DFT results

formula	space group	functional	energy above hull [meV/atom]	cohesive energy [eV/atom]	states at Fermi level [per eV per atom]	unenhanced Sommerfeld coefficient [mJ/(mol K²)]	density [g/cm³]	formation energy with spin-orbit coupling [eV/atom]
orthorhombic Ti₂TaRh₅	Pbam	r2SCAN	17	6.31	0.33	6.16	11.11	-0.745
tetragonal La₂RhPt₄Sn₃	P-4m2	r2SCAN	112	5.42	0.55	12.9	11.71	-0.818
rhombohedral NaCa₃PtO₆	R-3c	r2SCAN	0.0	4.98	0.29	7.6	5.27	-2.268
monoclinic Hf₅Zr₂N₂	C2/m	r2SCAN	99	6.70	0.86	18.27	11.2	-0.838